Calculated properties

[r2SCAN+rVV10] HfSnPt2Te8 in P2/m: DOS near E_F (about ±0.4 eV) = 0.306 states/eV per atom
[r2SCAN] PrRu2Si2 in #139: small-sphere absorption in water over the 400–700 nm range = 18 μm²/μm³, small-sphere absorption in water over the 700–1350 nm range = 8.2 μm²/μm³
[r2SCAN] YCoNiP2 in #119: electric field gradient (EFG) V_zz at nickel nuclei = -1.17 ×10²¹ V/m², asymmetry parameter of the electric field gradient at Ni = 0.00, magnitude of e²qQ/h at the Ni site = 4.60 MHz, highest pure quadrupole resonance frequency of nickel = 2.30 MHz, electric field gradient (EFG) V_zz at phosphorus nuclei = 6.30 ×10²¹ V/m², asymmetry parameter of the electric field gradient at P = 0.15
[r2SCAN] PuHSe in #187: product of resistivity and electron mean free path along the least favourable axis = 512 ×10⁻¹⁶ Ω m², degree of transport spin polarisation = 100 %
[PET-OMat-S (machine-learned potential)] Au3Ga2 in #164: lowest zone-center optical phonon frequency (negative if imaginary) = 28.67 cm^-1
[r2SCAN] Ti2Nb4Mo3 in #164: unscreened Drude plasma frequency ħω_p = 4.84 eV, lowest plasmon energy ħω_pl = 10.82 eV, −Re(ε)/Im(ε) at a wavelength of 633 nm = 0.09, solar absorptance α_s (opaque) = 32 %, visible light transmission (VLT) through a 10 nm film = 17 %, width of the photon-energy range with hyperbolic dispersion = 0.00 eV
[r2SCAN] Mg2PdAu6 in #12 (remark: metallic, and in good metals electrons carry most of the heat): Pugh's ratio B/G = 3.95, longitudinal sound velocity = 3.47 km s⁻¹, transverse wave speed c_T = 1.51 km s⁻¹, mean acoustic wave velocity = 1.70 km s⁻¹, T_Debye = 197 K, minimum phonon thermal conductivity = 0.55 W/(m K)
[HSE06] Ag2AuSbTe4 in #10: calculated E_g = 0.00 eV
[r2SCAN] Hf5ZrAl3 in #193: unscreened Drude plasma frequency ħω_p = 3.67 eV, minimum unscreened plasma energy over polarizations = 3.26 eV, lowest plasmon energy ħω_pl = 16.58 eV, solar absorptance α_s (opaque) = 47 %, visible light transmission (VLT) through a 10 nm film = 23 %, width of the photon-energy range with hyperbolic dispersion = 0.00 eV
[r2SCAN] amorphous Co68B26Ta6 (remark: a learned potential made the glass): harmonic vibrational heat capacity per unit mass at 100 K = 0.193 kJ/(kg K), harmonic vibrational heat capacity per unit mass at 150 K = 0.277 kJ/(kg K), harmonic vibrational heat capacity per unit mass at 200 K = 0.330 kJ/(kg K), harmonic vibrational heat capacity per unit mass at 250 K = 0.365 kJ/(kg K), harmonic vibrational heat capacity per unit mass at 300 K = 0.388 kJ/(kg K), harmonic vibrational heat capacity per unit mass at 400 K = 0.416 kJ/(kg K)
[r2SCAN] Pu5Pb4 in #193: free-carrier plasma frequency = 1.92 eV, root-mean-square Fermi velocity = 1.83 ×10⁵ m/s, electrical resistivity times electron MFP = 43.8 ×10⁻¹⁶ Ω m², minimum plasma frequency = 1.46 eV, plasma frequency along the direction where it is highest = 2.60 eV, best-axis ρλ = 24.9 ×10⁻¹⁶ Ω m²
[r2SCAN] BaCrRuP2 in I-4m2: magnitude of e²qQ/h at the Cr site = 13.0 MHz, highest pure quadrupole resonance frequency of chromium = 6.49 MHz, electric field gradient (EFG) V_zz at ruthenium nuclei = 3.27 ×10²¹ V/m², asymmetry parameter of the electric field gradient at Ru = 0.00, magnitude of e²qQ/h at the Ru site = 36.3 MHz, highest pure quadrupole resonance frequency of ruthenium = 10.9 MHz